According to r²SCAN, GeMnOSe (space group No. 14) has a ΔE_f of -1.0 eV atom⁻¹.
According to r²SCAN, ZrNbCo (space group Imma) has a ΔE_f of -0.1 eV atom⁻¹.
According to r2SCAN+rVV10, Cu(111) on Nb-ended NbB2(0001) (aluminium diboride structure) has a work of separation of 4.28 J/m2, a work of adhesion W_ad (at most 2γ_metal) of 3.71 J/m2, an angle of contact of 0 ° and an interfacial separation of 2.16 angstrom.
According to HSE, a complex of a vacancy on the As sublattice and a Te-on-As substitution in AsGa (remark: the host may rearrange around Te_As–v_As(0); Te_As–v_As can rearrange into a lower defect) has a net spin magnetic moment m_s at defect charge 0 of 0 μ_B.
At the HSE level, hexagonal Gd₂O₃ (space group No. 164) (biaxially strained by -1.6% in the (112̄0) plane) shows a net magnetization of 2.8 μ_B/atom.
According to MS1, Ca₂Cl₆Pb (space group No. 12) has a calculated band gap E_g of 4.1 eV.
According to r²SCAN, Cu₃La₂RhSb₄ (space group No. 115) has an unscreened free-electron (Drude) plasma energy of 3.92 eV, a minimum unscreened ħω_p over polarizations of 2.63 eV, a lowest volume plasmon energy E_p of 14.20 eV, a localised surface plasmon Q factor (−ε_1/ε_2) for 633 nm light of 0.11, a fraction of incident sunlight absorbed by an opaque specimen of 43 % and a visible light transmittance of a 10 nm film of 28 %.
According to HSE, p-type transport in AlH₆Pr (space group No. 166) has a thermopower S with 1e+18 carriers/cm³ at 600 K of 698 μV K⁻¹, a thermopower S with 1e+19 carriers/cm³ at 600 K of 501 μV K⁻¹, a thermopower S with 1e+20 carriers/cm³ at 600 K of 307 μV K⁻¹ and a thermopower S with 1e+21 carriers/cm³ at 600 K of 146 μV K⁻¹.
At the HSE12s+SOC level, Br₆Hg₂NaRb(112̄0) surface (space group No. 148) (film 10.7 angstroms in thickness) (remark: doubtful: the cells may differ in a second way, such as a distortion that only some of them made, so their differences needn't come from the stated change) shows a calculated band gap E_g of 3.8 eV.
According to r²SCAN, CaThGa3 (space group Cmcm) has an optical absorption per unit volume of a small spherical particle in water between 400 and 700 nm of 16 μm²/μm³ and an optical absorption per unit volume of a small spherical particle in water between 700 and 1350 nm of 4.8 μm²/μm³.
At the r2SCAN+DMFT at 600 K with a fixed double counting level, Fe13Ge3 (space group Pm-3m) shows a percentage of magnetic-ion-derived states at the poorer edge of the DMFT gap E_g, reported as 0 if E_g is zero or set by a wide band of 0.00 % and a site-averaged persistent magnetic moment μ_Fe in DMFT of 1.50 μ_B.
According to optB88-vdW, BaO₃Zn₂ (space group No. 71) has an average electron effective mass of 0.29 m_0.
At the r²SCAN level, Na2CuAl3Si3 (space group Imm2) shows a net magnetization of 0.0 μ_B/atom.
At the r2SCAN+rVV10 level, P3̄m1 HfS₂(0001) covered by Fm3̄m VH₂(111) (remark: this method failed a lab check: work of separation) shows a work of separation of 0.47 J/m2.
According to r²SCAN, α-Pt₂Si has a bulk elastic modulus of 228 GPa.
At the HSE level, a complex of H in an interstitial position and a vacancy on the F sublattice in CaF₂ (space group No. 225) shows a net spin magnetic moment m_s at defect charge +2 of 0 μ_B.